Simulation summary

compound & space group & theory & result \\
\hline
O1 Si1 Sr3 & No. 74 & vdW-DF & unit cell volume (20 atoms) 539.1 Å³ \\
Nb8 Ru1 & No. 139 & GGA-PBEsol & volume of the conventional unit cell 304.2 Å³; number of atoms in the cell 18 \\
Fe3 Mg2 Mn1 & No. 194 & r²SCAN & unit cell volume (12 atoms) 177.0 Å³ \\
cubic perovskite SrCrO3 & Pm-3m & GGA-PBEsol & cell volume V 54.23 Å³; number of formula units Z 1 \\
MgCdZnSe3 & P3m1 & GGA-PBE & unit cell volume (Z = 2) 320.7 Å³ \\
GaAlNAs & P3m1 & PET-MAD-S 1.6 (machine-learned potential) & volume of the unit cell 64.25 Å³; number of formula units Z 1 \\
Hf1 N4 Ru3 & No. 221 & PET-OMat-S (machine-learned potential) & unit-cell volume (Z = 1) 83.10 Å³ \\
Hf2InS & R3m & r²SCAN & unit cell volume (hexagonal axes) 238.8 Å³; number of atoms in the cell 12; volume per atom 19.90 Å³ \\